| Compound | Symmetry | Case | Theory | Remark | Result |
|---|---|---|---|---|---|
| LaPdSn3 | I4mm | 119Sn Mössbauer spectrum | DFT-r2SCAN | - | site-averaged isomer shift δ_IS (CaSnO₃ or SnO₂ reference) 2.12 mm/s |
| Nb₂Pd₉Bi | No. 123 | - | DFT-r2SCAN | - | worst-axis ρ_0λ 37.5 ×10⁻¹⁶ Ω m² |
| MnFeAs | No. 189 | - | r2SCAN+DMFT at 600 K with no U on the anions and a fixed double counting | - | DMFT-calculated visible light transmission (VLT) through a 10 nm metal layer 26 %; paramagnetic gap from the DMFT optics calculation 0.0 eV; conductivity spectral weight from 0 to 0.5 eV in DMFT, normalised to its band-theory value 93 %; optical absorption coefficient α at λ = 5000 nm (DMFT) 19.6 per μm; 5000 nm optical reflectivity within DMFT 77 %; share of incident solar energy absorbed by a flat surface in DMFT 45.1 % |
| RbAgZnSe₂ | No. 67 | - | PET-MAD-S 1.6 (machine-learned potential) | - | V/N 28 Å³/atom |
| Tm5NiPb3 | P63/mcm | - | DFT-r2SCAN | - | CIELAB lightness L* 74; a* value 5; b* -4; CIE 1976 a,b chroma 6 |
| orthorhombic BaZnOS(010)/cubic GaSb(100) heterojunction | - | - | r2SCAN+rVV10 with HSE06 band edges | - | band offset VBM(BaZnOS) − VBM(GaSb) -2.69 eV; band offset CBM(BaZnOS) − CBM(GaSb) 0.07 eV |
| HoMn₆Sn₆ | No. 191 | (10-13) slab | DFT-r2SCAN | perhaps lowered by a distortion | surface energy 1.0 J m⁻² |
| LaRh₆SiAs₃ | No. 187 | - | DFT-r2SCAN | - | Im ε_inter at ħω = 3 eV 15; Im ε_inter at ħω = 5 eV 8.8 |
| LaNiZn₁₁ | No. 12 | - | DFT-r2SCAN | - | avg. Bader charge (La) 1.37 e; avg. Bader charge (Ni) -0.43 e; avg. Bader charge (Zn) -0.09 e |
| TiW₃ | No. 123 | - | DFT-r2SCAN | - | ħΩ_p 7.2 eV; rms Fermi velocity √⟨v_F²⟩ 0.60 ×10⁶ m/s; logarithmic average phonon frequency ω_log 17 meV; ħω̄_2 21 meV; λ⟨ω²⟩ 220 meV²; phonon energy at which the cumulative electron-phonon coupling λ(ω) reaches half its total 18 meV |
| Ba₄Mn₃O₁₀ | No. 64 | - | r2SCAN+U | - | m_h* along a 3.6 m_e; hole effective mass along c 34 m_e; hole eff. mass (b direction) 34 m_e |
| BaGa₂Sn₆ | No. 123 | - | DFT-r2SCAN | - | number of electrons in occupied 5s states per Sn atom 1.6; centroid of the occupied Sn 5s PDOS (E_F = 0) -6.53 eV; number of electrons in occupied 5p states per Sn atom 2.4; centroid of the occupied Sn 5p PDOS (E_F = 0) -3.21 eV |